Calculated properties

ordered SnTe0.5Se0.5 (P21/c, monoclinic), temperature: 600, bands: hse06, carriers: electrons, doping: 19; strained cells' levels (r2SCAN, without spin-orbit coupling); electrons' deformation potential 5.3 eV
HgAs2 (Pna21, orthorhombic), temperature: 900, bands: hse06, carriers: electrons, doping: 19; strained cells' levels (r2SCAN, without spin-orbit coupling); electrons' deformation potential 4.0 eV
PtGeTe (P213, cubic); strained cells' levels (r2SCAN, without spin-orbit coupling); electrons' deformation potential 4.0 eV
LiGaTeS (Pna21, orthorhombic), temperature: 600, bands: hse06, carriers: electrons, doping: 19; strained cells' levels (r2SCAN, without spin-orbit coupling); electrons' deformation potential 1.4 eV
CdGaSbS (R3m, rhombohedral); strained cells' levels (r2SCAN, without spin-orbit coupling); electrons' deformation potential 4.4 eV
MgP2 (I4122, tetragonal); strained cells' levels (r2SCAN, without spin-orbit coupling); electrons' deformation potential 2.2 eV
CuCd2GaTe4 (I-42m, tetragonal); strained cells' levels (r2SCAN, without spin-orbit coupling); electrons' deformation potential 6.0 eV
TiPdPb (F-43m, cubic), temperature: 600, bands: hse06, carriers: electrons, doping: 19; strained cells' levels (r2SCAN, without spin-orbit coupling); electrons' deformation potential 1.0 eV